Computed values

With PBEsol+DMFT, we obtain for the (100) surface of RhNi3 (space group I4/mmm) (5.3 Å film) a coefficient of the T-linear term in the electronic heat capacity of 71.48 mJ/(mol K²). Calculations on ZnNiIrTa (space group I-4m2, tetragonal) with PBEsol+DMFT yield a coefficient of the T-linear term in the electronic heat capacity of 1.984 mJ/(mol K²). With PBEsol+DMFT, we obtain for V3Ta2HfC6 (space group P4/mmm, tetragonal) a coefficient of the T-linear term in the electronic heat capacity of 17.81 mJ/(mol K²). Calculations on WNbTaSi6 (space group P2, monoclinic) with PBEsol+DMFT yield a coefficient of the T-linear term in the electronic heat capacity of 6.228 mJ/(mol K²). Calculations on FeNbP (space group Pnma, orthorhombic) with PBEsol+DMFT yield a coefficient of the T-linear term in the electronic heat capacity of 2.334 mJ/(mol K²). Calculations on CdCo4Si3 (space group R3, rhombohedral) with PBEsol+DMFT yield a coefficient of the T-linear term in the electronic heat capacity of 28.840 mJ/(mol K²). Calculations on NbVCN (space group C2/m, monoclinic) (external pressure of 12 GPa) with PBEsol+DMFT yield a coefficient of the T-linear term in the electronic heat capacity of 4.232 mJ/(mol K²). With PBEsol+DMFT, we obtain for Pt3Nb2 (space group Immm, orthorhombic) a coefficient of the T-linear term in the electronic heat capacity of 7.215 mJ/(mol K²). With PBEsol+DMFT, we obtain for FeCo10Ni (space group Pmm2) a coefficient of the T-linear term in the electronic heat capacity of 163.0 mJ/(mol K²). Calculations on Al5CoRh4 (space group P4/mmm, tetragonal) with PBEsol+DMFT yield a coefficient of the T-linear term in the electronic heat capacity of 7.67 mJ/(mol K²). Calculations on Pt2Pd2In (space group Immm) with PBEsol+DMFT yield a coefficient of the T-linear term in the electronic heat capacity of 6.930 mJ/(mol K²). Calculations on In3WTi4 (space group P4/mmm, tetragonal) with PBEsol+DMFT yield a coefficient of the T-linear term in the electronic heat capacity of 24.912 mJ/(mol K²). Calculations on Pd3CaB (space group P4mm, tetragonal) (shear strain of +4.5% between the [001] and [110] directions) with PBEsol+DMFT yield a coefficient of the T-linear term in the electronic heat capacity of 4.355 mJ/(mol K²). With PBEsol+DMFT, we obtain for NiBa2Ge (space group R3m, rhombohedral) (lattice parameters set to Ba2PdGe values) a coefficient of the T-linear term in the electronic heat capacity of 6.316 mJ/(mol K²). Calculations on Al3Au2RhHf3 (space group P-62m, hexagonal) with PBEsol+DMFT yield a coefficient of the T-linear term in the electronic heat capacity of 8.919 mJ/(mol K²). With PBEsol+DMFT, we obtain for RhFeZr2 (space group Cmmm, orthorhombic) a coefficient of the T-linear term in the electronic heat capacity of 19.156 mJ/(mol K²).